First-principles data

* Sn2GeSiO8 (space group C2/m): LDA volume of the conventional unit cell 241.6 Å³, number of atoms in the cell 24
* Sr2PN3 (space group Cmce): HSE06 volume of the conventional unit cell 689.3 Å³, number of formula units Z 8, volume per atom 14.36 Å³
* Pd4Cu5 (space group Immm): PBEsol volume of the conventional unit cell (18 atoms) 231.5 Å³
* BaPtZnIn (space group R3m): PET-OMAD-S (machine-learned potential) volume of the conventional unit cell (hexagonal axes) 308.9 Å³, number of formula units Z 3, volume per atom 25.74 Å³